Crystal; Symmetry; Method; Remark; Result
CsCd2; Pmmn; DFT (LDA); -; "unit cell volume 630.4 Å³; number of formula units Z 6"
LaCoNiAs2; I-4m2; DFT (r2SCAN); -; unit cell volume (10 atoms) 176.5 Å³
KMgHF2; P-3m1; r2SCAN+rVV10; -; "unit cell volume (Z = 3) 187.2 Å³; volume per atom 12.48 Å³"
LiAlO2; P41212; BEEF-vdW; -; "unit cell volume 172.6 Å³; number of atoms in the cell 16"
ordered Ga0.5Al0.5P; Pmc21; DFT (r2SCAN); -; unit cell volume (8 atoms) 163.4 Å³
MnVS3; R-3; DFT (r2SCAN); -; "unit cell volume (hexagonal axes) 530.7 Å³; number of atoms in the cell 30"
beta-quartz SiO2; -; DFT (r2SCAN); -; "unit cell volume 123.0 Å³; number of atoms in the cell 9"
ZrCo6Si6; P6/mmm; DFT (r2SCAN); -; "unit cell volume 153.1 Å³; number of formula units Z 1; volume per atom 11.78 Å³"
Lu2Hf3; Cmcm; DFT (r2SCAN); -; unit cell volume (Z = 4) 492.6 Å³
Zr6O; P-31c; DFT (r2SCAN); -; "unit cell volume (14 atoms) 286.0 Å³; volume per atom 20.43 Å³"
Rh2IrPt; P-6m2; DFT (r2SCAN); -; "unit cell volume 57.08 Å³; number of atoms in the cell 4"
Hf2MoAu; P4/mmm; DFT (LDA); -; unit cell volume (4 atoms) 71.11 Å³
YVS4; P-1; HSE06+D3; -; "unit cell volume 300.5 Å³; number of formula units Z 2"
ZrSSe; P63mc; PBE+D3(BJ); -; "unit cell volume 136.8 Å³; number of formula units Z 2"
CdZnSSe; R3m; DFT (r2SCAN); -; "unit cell volume (hexagonal axes) 575.6 Å³; number of formula units Z 6"
MgSn4Se5; C2/m; SevenNet-l3i5 (machine-learned potential); -; "unit cell volume (Z = 2) 533.4 Å³; volume per atom 26.67 Å³"
LaB2O4Cl; P-1; DFT (r2SCAN); -; unit cell volume (16 atoms) 217.1 Å³
Li6OSI2; Fm-3m; DFT (PBEsol); -; "unit cell volume (40 atoms) 667.1 Å³; volume per atom 16.68 Å³"
Ge2Se3S; Cm; r2SCAN+rVV10; -; "unit cell volume 340.1 Å³; number of formula units Z 2"
In2AlN3; Cmc21; DFT (PBE); -; "unit cell volume 336.8 Å³; number of atoms in the cell 24"
Ba2TlPCl2; P-6m2; DFT (r2SCAN); -; "unit cell volume 209.1 Å³; number of atoms in the cell 6"
Au3PS4; P-43m; DFT (PBEsol); -; unit cell volume (8 atoms) 164.2 Å³
NbB2; P63/mmc; hybrid DFT (HSE06); -; "unit cell volume 116.9 Å³; number of formula units Z 4; volume per atom 9.738 Å³"
MgSc3FeCo; I4/mmm; r2SCAN+rVV10; doubtful: the cells may be in different spin or electronic states, so their differences needn't come from the stated change; unit cell volume (24 atoms) 422.8 Å³